Computed values

[r2SCAN] Ba4Zn4Ge19 (R3): total spin moment per formula unit = 0.00 μB
[r2SCAN+U] CrV2O4 (Imma): magnetic moment = 0.00 μB/formula unit
[HSE06] Ge4Se3 (P-31m): magnetic moment = 0.00 μB/formula unit
[PBEsol+SOC] CaWMnP2 (I-4m2) (remark: another spin order may be lower): total magnetic moment = 2.28 μB/formula unit
[r2SCAN] BaGeS3 (P21/c): net magnetisation = 0.00 μB per formula unit
[rev-vdW-DF2] hexagonal Ni2P: magnetic moment per formula unit = 0.00 μB
[r2SCAN+rVV10] LiTl2VO4 (Cmc21): magnetic moment = 0.00 μB per formula unit
[r2SCAN+U+rVV10] Ti2SnMo(PO4)6 (R3): magnetic moment = 0.00 μB/formula unit